{"compound": "Li3AgGe2O6", "space_group": "P21", "method": "PBEsol+D3(BJ)", "remark": "doubtful: it includes the strain energy of another functional's geometry", "energy relative to the composition-weighted average of Ag2GeO3 and Li2GeO3 in their P212121 forms [meV per atom]": 8.576}